DFT results

DFT-r2SCAN gives MnCoH3 (Pm-3m) a conventional cell volume (5 atoms) of 33.55 Å³. DFT (LDA) gives AlB2-type niobium diboride (#191) a unit-cell volume (3 atoms) of 26.82 Å³. CHGNet 0.3.0 (machine-learned potential) gives MoN (molybdenum mononitride) (#160) a unit-cell volume (hexagonal axes, 12 atoms) of 122.5 Å³. r2SCAN+D4 predicts that LiOH·H2O (#12) has a unit cell volume (24 atoms) of 177.1 Å³ and a volume per atom of 7.380 Å³.